crystal & symmetry & system & method & result \\
\hline
MgCdHg$_{2}$Te$_{4}$ & P4mm, #99 & - & DFT (r2SCAN) & density of electronic states g(E) within roughly 0.2 eV on either side of the Fermi level 0.469 states/eV per atom \\
Ba$_{5}$O$_{4}$ & I4/m, #87 & - & DFT (PBEsol) & density of electronic states g(E) within roughly 0.2 eV on either side of the Fermi level 0.338 states/eV per atom; Voigt–Reuss–Hill shear modulus 28.95 GPa; Hill-averaged Young's modulus 72.81 GPa; stiffness matrix element C11 86.01 GPa; stiffness matrix element C12 28.50 GPa; stiffness matrix element C13 32.19 GPa \\
Ti$_{2}$ZrS$_{4}$Se$_{2}$ & P3m1, #156 & (0001) biaxial strain, ε = -1% & DFT-LDA & density of electronic states g(E) within roughly 0.2 eV on either side of the Fermi level 0.259 states/eV per atom; E$_{strained}$ − E$_{unstrained}$ 2.053 meV atom⁻¹; average in-plane normal stress (+ tensile, − compressive) -1.524 GPa \\
Mn4FePtNi4 & - & (110) film, about 9 Å thick (on the ordered crystal's own axes), with Cr for the outermost Mn & hybrid DFT (HSE06) & density of electronic states g(E) within roughly 0.2 eV on either side of the Fermi level 0.251 states/eV per atom; spin polarization around the Fermi energy 0.59 %; largest single-site spin moment (m$_{max}$) 4.153 μ_B \\
Nb$_{5}$Mo$_{4}$Cu(110) surface & P4/mmm, #123 & t$_{film}$ = 9.1 Å & HSE12s & density of electronic states g(E) within roughly 0.2 eV on either side of the Fermi level 0.707 states/eV per atom \\
SrMgAu$_{2}$Ga$_{2}$ & P-3m1, #164 & - & LDA (VWN) & density of electronic states g(E) within roughly 0.2 eV on either side of the Fermi level 0.359 states/eV per atom \\
Fe$_{2}$Co$_{3}$Ge(10-10) surface & P-3m1, #164 & t$_{film}$ = 10.3 Å & r2SCAN+rVV10 & density of electronic states g(E) within roughly 0.2 eV on either side of the Fermi level 0.349 states/eV per atom; spin polarization around the Fermi energy -6.93 %; largest single-site spin moment (m$_{max}$) 3.270 μ_B \\
ZrAuCu & P-6m2 & - & r2SCAN+rVV10 & density of electronic states g(E) within roughly 0.2 eV on either side of the Fermi level 0.579 states/eV per atom; mean Fermi velocity ⟨v$_{F}$⟩ 4.761 10⁵ m/s; orientationally averaged unscreened plasma frequency 4.921 eV; intraband plasma frequency ω$_{p}$ (E ∥ ab) 4.567 eV; ω$_{p}$ ∥ c 5.562 eV; bulk resistivity × MFP, directional mean 11.38 10⁻¹⁶ Ω m² \\
L12 Pt3Sn & Pm-3m & +1% biaxial strain in the (001) plane & DFT (r2SCAN) & density of electronic states g(E) within roughly 0.2 eV on either side of the Fermi level 0.285 states/eV per atom; mean Fermi velocity ⟨v$_{F}$⟩ 3.278 10⁵ m/s; E$_{strained}$ − E$_{unstrained}$ 2.457 meV atom⁻¹; average in-plane normal stress (+ tensile, − compressive) 2.293 GPa \\
InGa$_{3}$AsSb$_{3}$ & Cm, #8 & P = 3 GPa & HISS+SOC & density of electronic states g(E) within roughly 0.2 eV on either side of the Fermi level 0.324 states/eV per atom \\
Fe$_{5}$CoPd$_{2}$Ni$_{2}$ & P4/mmm, #123 & under biaxial strain of +2% in the (001) plane, other dimensions fixed & HISS & density of electronic states g(E) within roughly 0.2 eV on either side of the Fermi level 0.283 states/eV per atom; spin polarization around the Fermi energy -32.16 %; largest single-site spin moment (m$_{max}$) 3.534 μ_B \\
Pd$_{2}$Ni$_{3}$In$_{2}$ & C2/m, #12 & - & DFT-LDA & density of electronic states g(E) within roughly 0.2 eV on either side of the Fermi level 0.674 states/eV per atom \\